Computed values

formula  space group  case  theory  lowest optical phonon at the zone centre (negative if imaginary) [cm⁻¹]
Sb2Se2Te  R3m, No. 160  -2.4% axial strain in the [1-100] direction  SevenNet-l3i5+D3(BJ) (machine-learned potential)  41.35